Ba2Sr3O(O2)4 (P1) | r2SCAN | magnetic moment 0.00 μB/formula unit
Cu2MnSiS4 (Pmn21) | r2SCAN (remark: other calculations of this phase find no net moment) | magnetic moment 5.00 μB/formula unit
monoclinic K$_{2}$PdV$_{2}$O$_{7}$ (C2/c, No. 15) | r2SCAN+rVV10 | magnetic moment 0.00 μB/formula unit
triclinic AgZnAlO$_{3}$ (P1, No. 1) | r2SCAN | magnetic moment 0.00 μB/formula unit